Q: What does r2SCAN give for SnPb3O8 [P3221]?
A: The formation energy is -0.84 eV/atom.

Task: estimate the r2SCAN result for ordered Zr0.8Ti0.2Zn [P4/mmm].
Answer: formation energy -0.30 eV/atom

Task: estimate the PBE0 result for Li3N [P6/mmm].
Answer: formation energy -0.38 eV/atom
Experiment gives it a formation enthalpy of -0.4265 eV/atom (298 K).

Task: estimate the r2SCAN+U result for K2Fe2SiO6 [P43].
Answer: formation energy -2.18 eV/atom